Calculated properties

Calculations on PaCuSi (space group P63/mmc) with r2SCAN meta-GGA yield an interband ε2 (3 eV) of 10 and an interband ε2 (5 eV) of 9.9.
With r2SCAN with HSE06 band edges, we obtain for v_{Se} in Ag2AlBSe4 (space group I-4) a zero phonon line (hole capture at charge -1) of 1.70 eV, a relaxation energy (hole capture at charge -1) of 0.36 eV, a mean phonon energy (hole capture at charge -1) of 34 meV, a lower bound on the Huang Rhys factor (hole capture at charge -1) of 10.4, a classical barrier to nonradiative capture (hole capture at charge -1) of 1.27 eV and an emission peak if radiative (hole capture at charge -1) of 1.34 eV.
With r2SCAN meta-GGA, we obtain for the (100) facet of Sc6Co5 (space group Immm) a surface energy of 1.75 J/m2.
Calculations on LaCrAsO (space group P4/nmm) with r2SCAN meta-GGA yield a highest mode slope of 5.0 cm-1/GPa, a highest mode Gruneisen parameter of 0.91, a least Gruneisen parameter of modes from 50 cm-1 of 0.64 and a bulk modulus of 77 GPa.
Calculations on Sr(111) bonded to C-ended antiperovskite-type Ti3AlC(001) with r2SCAN+rVV10 yield a work of separation of 1.71 J/m², a work of adhesion (at most twice the metal's surface energy) of 0.86 J/m², a contact angle of 0 degrees and a spacing of 2.46 Å.
Calculations on PtS2Cl6 (space group P-1) with r2SCAN+rVV10 shifted to the HSE06 gap yield a refractive index at 589 nm (at 37° from a) of 2.04, a refractive index at 589 nm (at 28° from b) of 2.33 and a refractive index at 589 nm (at 10° from c) of 2.35.
With r2SCAN meta-GGA, we obtain for InAl2N3 (space group Cc) a mean Bader basin volume (In) of 14.3 Å³, a mean Bader basin volume (Al) of 3.9 Å³ and a mean Bader basin volume (N) of 16.4 Å³.
Calculations on In7Se2S7 (space group P-3m1) with r2SCAN+rVV10 yield a theoretical least direct gap of 0.47 eV.
With DFT-LDA, we obtain for VSnO2 (space group R-3m) a density of states within about 0.2 eV of the Fermi level of 1.024 states/eV per atom, a mean Fermi velocity of 1.916 10⁵ m/s, a spin polarisation near the Fermi level of 89.20 % and a largest spin moment on one atom of 1.734 μB.
With r2SCAN+U+rVV10, we obtain for Ca2MnSnCl8 (space group P2/m) a field gradient Vzz (Ca) of -0.67 ×10²¹ V/m², a field gradient's asymmetry (Ca) of 0.69, a quadrupole coupling size (Ca) of 0.664 MHz, a highest NQR line (Ca) of 0.135 MHz, a field gradient Vzz (Mn) of 1.17 ×10²¹ V/m² and a field gradient's asymmetry (Mn) of 0.52.
Calculations on Ba3Co4Ga4 (space group I-42m) with r2SCAN meta-GGA yield a formation energy of -0.11 eV/atom.
Calculations on Ba14SrMg (space group Amm2) with r2SCAN meta-GGA yield a net magnetic moment of 0.01 μB/atom.
Calculations on Ba3SbAs (space group P21/c) with r2SCAN+rVV10 yield a hole mass (along c) of 1.1 m_e, a hole mass (along b) of 1.7 m_e and a hole mass (normal to the bc plane) of 13 m_e.
Calculations on the (100) surface of BaCuCrAs2 (space group I-4m2) (8.1 Å film) with HSE06 hybrid DFT (remark: doubtful: it includes the strain energy of another functional's geometry) yield a surface energy of 0.85 J/m2.
Calculations on HgZn4Te5 (space group I-4m2) (under 8 GPa) with SevenNet-0 (machine-learned potential) yield a volume of 26.9 Å³/atom.
With r2SCAN meta-GGA, we obtain for V13Mn2 (space group P-1) a mean Bader basin volume (V) of 12.5 Å³ and a mean Bader basin volume (Mn) of 15.3 Å³.
With r2SCAN+rVV10, we obtain for NiMnSb(111) [F-43m] on a Bi2O3(10-1) [P21/c] substrate (remark: this method failed a lab check: work of separation) a work of separation of 1.64 J/m².
With r2SCAN meta-GGA, we obtain for CuZn3 (space group P63/mmc) a permittivity at 633 nm (ε1) of 6.2 and a permittivity at 633 nm (ε2) of 12.
Calculations on KGeO(PO4) (potassium germanyl phosphate) (space group Pna21) with r2SCAN meta-GGA yield a distance to the next valence band of 0.00 eV.
With r2SCAN+rVV10, we obtain for K2PI5 (space group I4mm) a mean Bader charge (K) of 0.87 e, a mean Bader charge (P) of 0.41 e and a mean Bader charge (I) of -0.43 e.
Calculations on Ti2RuSi2 (space group P4/mbm) with r2SCAN meta-GGA yield a formation energy of -0.83 eV/atom.
With r2SCAN meta-GGA, we obtain for Ni4H3 (space group Cmmm) a formation energy of 0.01 eV/atom.
With r2SCAN+U+rVV10 shifted to the HSE06 gap, we obtain for CsTl2MnBr5 (space group I4/mcm) a refractive index at long wavelengths of 2.01, an electronic permittivity of 4.03, a refractive index at 589 nm of 2.08, a birefringence at long wavelengths of 0.030, a birefringence at 589 nm of 0.039 and a Abbe number of 19.
With r2SCAN+rVV10, we obtain for Sb4Te3Se3 (space group Cm) an energy above hull of 3 meV/atom, a cohesive energy of 2.89 eV/atom, a density of 6.11 g/cm³ and a formation energy with spin-orbit coupling of -0.205 eV/atom.
Calculations on In2SnTe (space group I-42d) with r2SCAN meta-GGA yield a net magnetic moment of 0.00 μB/atom.
Calculations on Ag4Al3 (space group Immm) with r2SCAN meta-GGA yield a shear modulus of 37.9 GPa, a Young's modulus of 102 GPa, a Poisson ratio of 0.34, a density of 7.44 g/cm³, a hydrostatic bulk modulus of 106 GPa and a universal anisotropy index of 1.2.
Calculations on N-terminated diamond(111) covered by V3Rh with r2SCAN with HSE06 band edges (remark: this method failed its lab check) yield an electron barrier of 2.95 eV and a hole barrier of 2.34 eV.
Calculations on CoCrSbO6 (space group P42nm) with r2SCAN+U yield a distance to the next valence band of its spin of 0.00 eV.
Calculations on Ba6SbP3 (space group I-42d) with r2SCAN+rVV10 yield a net magnetic moment of 0.00 μB/atom.
Calculations on HfFe3B2 (space group P6/mmm) with r2SCAN meta-GGA yield a log moment slope with log volume of 1.38 and a hydrostatic bulk modulus of 237 GPa.
Calculations on the (010) facet of SrTlO2Br (space group P21/m) (film thickness 4.4 Å) with HSE03 yield a theoretical band gap of 3.70 eV.
With r2SCAN+U, we obtain for VWO4 (space group Pna21) a sizes of spin moments (with spin-orbit coupling, V) of 1.52 μB, a sizes of spin moments (with spin-orbit coupling, W) of 0.49 μB and a net spin moment (with spin-orbit coupling) of 2.98 μB per formula unit.